Calculated properties

intermetallic V3Rh3Pt2 in Pmmm | r²SCAN | bulk modulus B 221 GPa
NaScTe2 (sodium scandium telluride) in R-3m | r²SCAN | bulk modulus B 35 GPa
intermetallic MgRh5Ga4 in P4/mmm | r²SCAN | bulk modulus B 187 GPa
CuOPbSe in P4/nmm | r²SCAN | bulk modulus B 30 GPa
MgPt5Si (magnesium platinum silicide) in P4/mmm | r²SCAN | bulk modulus B 211 GPa
Ag2InGaSe4 in I-4 | r²SCAN | bulk modulus B 54 GPa
Sc3Se2Si in Immm | r²SCAN | bulk modulus B 84 GPa
Ba2VSe4 (barium vanadium selenide) in P2_1/m | r²SCAN | bulk modulus B 27 GPa